DFT results

r2SCAN predicts that Sr4MnN4 (No. 2) (remark: With all its spins parallel, the crystal lies 42 meV per spin above this order in r2SCAN, which is far more than in the model. So its spins don't follow the model, and none of these values can be relied on) has a mean-field estimate of the ordering temperature of 40 K, a Weiss temperature of 12 K and a width of the magnon spectrum of 22 meV. r2SCAN predicts that Li5VO4 (No. 2) has a mean-field estimate of the ordering temperature of 159 K, a Weiss temperature of -154 K, a width of the magnon spectrum of 43 meV and a largest spin-wave velocity of 20 km s⁻¹. r2SCAN+rVV10 gives Fr2FeS2 (No. 72) a mean-field estimate of the ordering temperature of 1070 K, a Weiss temperature of 1070 K and a width of the magnon spectrum of 212 meV. r2SCAN+U gives CdFe(SO4)2 (C2/m) a mean-field estimate of the ordering temperature of 5.4 K and a Weiss temperature of -4.4 K. r2SCAN predicts that ScZrAl2 (Pmma) has a mean-field estimate of the ordering temperature of 113 K and a Weiss temperature of 113 K. r2SCAN+U gives MnV(PO4)2F2 (No. 2) a mean-field estimate of the ordering temperature of 21 K, a Weiss temperature of 7.6 K, a width of the magnon spectrum of 4.6 meV and a largest spin-wave velocity of 1.2 km s⁻¹. r2SCAN predicts that V2Pd2Pt (No. 65) (remark: The state that began with all its spins parallel has lost its moments, and lies 65 meV per spin above this order in r2SCAN, which is far less than parallel spins do in the model. So its spins don't follow the model, and none of these values can be relied on) has a mean-field estimate of the ordering temperature of 456 K and a Weiss temperature of -1080 K. r2SCAN predicts that Mg14NiVO16 (No. 47) has a mean-field estimate of the ordering temperature of 286 K, a Weiss temperature of -150 K, a width of the magnon spectrum of 89 meV and a largest spin-wave velocity of 29 km s⁻¹. r2SCAN gives Zr2CrPt (No. 123) a mean-field estimate of the ordering temperature of 530 K and a Weiss temperature of 530 K. r2SCAN+U gives InCrO3 (R-3) a mean-field estimate of the ordering temperature of 22 K, a Weiss temperature of 22 K and a width of the magnon spectrum of 7.7 meV. r2SCAN gives HfFeAs (Pnma) a mean-field estimate of the ordering temperature of 960 K, a Weiss temperature of 494 K, a width of the magnon spectrum of 385 meV and a largest spin-wave velocity of 41 km s⁻¹. r2SCAN gives orthorhombic SrCuO2 a mean-field estimate of the ordering temperature of 480 K, a Weiss temperature of -369 K and a width of the magnon spectrum of 472 meV. r2SCAN+U gives BaSrCoWO6 (No. 160) a mean-field estimate of the ordering temperature of 33 K, a Weiss temperature of -33 K, a width of the magnon spectrum of 5.7 meV, a largest spin-wave velocity of 4.9 km s⁻¹ and a minimum spin-wave velocity of 0.46 km s⁻¹. r2SCAN predicts that Bi4FeS7 (No. 12) has a mean-field estimate of the ordering temperature of 127 K, a Weiss temperature of -47 K and a width of the magnon spectrum of 22 meV. r2SCAN predicts that V6MnNi (No. 123) has a mean-field estimate of the ordering temperature of 845 K, a Weiss temperature of -1480 K and a width of the magnon spectrum of 545 meV. r2SCAN gives MoNi4Rh (No. 216) a mean-field estimate of the ordering temperature of 182 K and a Weiss temperature of 182 K.